According to DFT (LDA), willemite-II Si3N4 (I-43d) has a volume of the conventional unit cell (28 atoms) of 264.0 Å³.
At the EAM (force field) level, PdFe7 (I4/mmm) shows a unit cell volume (16 atoms) of 192.2 Å³.
At the r2SCAN+rVV10 level, Sc3NaS4 (R-3m) shows a conventional cell volume (hexagonal axes, Z = 3) of 446.6 Å³ and a volume per atom of 18.61 Å³.
At the r2SCAN+rVV10 level, WSeS (P-6) shows a volume of the unit cell of 847.1 Å³ and a number of formula units Z of 14.
At the r2SCAN+U level, RbFeO2 (Pna21) shows a unit-cell volume (Z = 4) of 275.8 Å³.
At the MS2 level, TaHf (Cmmm) shows a unit cell volume (Z = 2) of 76.60 Å³.
According to r2SCAN+SOC, Ga3InN3As (P3m1) has a unit cell volume of 120.9 Å³ and a number of formula units Z of 1.
At the r2SCAN+rVV10 level, CrLiSe2 (P-3m1) shows a cell volume V of 72.66 Å³, a number of atoms in the cell of 4 and a volume per atom of 18.17 Å³.
According to vdW-DF-cx, TaSiAs (P4/nmm) has a unit cell volume of 95.70 Å³ and a number of formula units Z of 2.
At the r2SCANh level, MgCsSb (P4/nmm) shows a unit-cell volume of 219.2 Å³ and a number of formula units Z of 2.
At the DFT (r2SCAN) level, Au2ThRb2Se4 (C2/m) shows a unit cell volume of 536.9 Å³, a number of atoms in the cell of 18 and a volume per atom of 29.83 Å³.
At the DFT (r2SCAN) level, SrPH (R3m) shows a volume of the conventional unit cell (hexagonal axes) of 188.4 Å³ and a number of atoms in the cell of 9.
According to DFT (r2SCAN), Ti2InLiO6 (R32) has a volume of the conventional unit cell (hexagonal axes, Z = 3) of 316.2 Å³.
At the r2SCAN+U level, NiV2O6 (P-1) shows a unit-cell volume (27 atoms) of 293.5 Å³.
At the hybrid DFT (HSE06) level, Cu6Ba3SiGe2 (C2/m) shows a cell volume V of 533.7 Å³ and a number of atoms in the cell of 24.
According to PET-MAD-S 1.6 (machine-learned potential), CdCu4Sc (F-43m) has a cell volume V of 340.1 Å³ and a number of atoms in the cell of 24.
According to PET-MAD-S 1.6 (machine-learned potential), Ag2Pt (P2/m) has a conventional cell volume of 199.6 Å³, a number of atoms in the cell of 12 and a volume per atom of 16.64 Å³.
According to PET-OMat-S (machine-learned potential), PdPtRhNb (P4mm) has a unit cell volume of 62.86 Å³, a number of formula units Z of 1 and a volume per atom of 15.72 Å³.
According to DFT (r2SCAN), HfCu4O4 (P2/c) has a unit-cell volume of 227.9 Å³ and a number of atoms in the cell of 18.
At the DFT (r2SCAN) level, ordered Mg0.75Hg0.25S (P-43m) shows a cell volume (8 atoms) of 187.1 Å³.
At the SevenNet-l3i5 (machine-learned potential) level, CaSb2TiS6 (R3) shows a conventional cell volume (hexagonal axes) of 741.4 Å³ and a number of atoms in the cell of 30.
According to DFT (r2SCAN), LiScSn (P4/nmm) has a cell volume (6 atoms) of 128.1 Å³ and a volume per atom of 21.35 Å³.
At the PET-MAD-S 1.6 (machine-learned potential) level, AlAg2NaCl6 (R3) shows a cell volume V (hexagonal axes) of 676.6 Å³ and a number of atoms in the cell of 30.
At the PET-OMat-S (machine-learned potential) level, RuScGe (P-62m) shows a unit cell volume of 147.6 Å³ and a number of formula units Z of 3.
At the MACE-MPA-0 (machine-learned potential) level, MgCo (P-6m2) shows a unit cell volume of 28.79 Å³, a number of formula units Z of 1 and a volume per atom of 14.39 Å³.
According to DFT-PBEsol, Sn3Pd2RhY3 (P-62m) has a unit cell volume (9 atoms) of 187.7 Å³.
At the DFT (r2SCAN) level, ordered Cs2Zn0.5Cd0.5SbH (Pm) shows a conventional cell volume (10 atoms) of 376.6 Å³ and a volume per atom of 37.66 Å³.
According to DFT-PBEsol, IrPtSi (F-43m) has a unit cell volume of 178.0 Å³ and a number of formula units Z of 4.
According to AM05, Zn2Ag2MgSr (P-3m1) has a unit-cell volume (Z = 1) of 126.9 Å³.
At the DFT (r2SCAN) level, MoPu2Ca3N6 (C2/m) shows a unit cell volume of 331.7 Å³ and a number of formula units Z of 2.
According to GFN1-xTB (tight binding), Ga3InN4 (P3m1) has a cell volume V of 222.3 Å³, a number of formula units Z of 2 and a volume per atom of 13.90 Å³.
According to WC, L12 NbZn3 (Pm-3m) has a volume of the unit cell of 57.83 Å³ and a number of formula units Z of 1.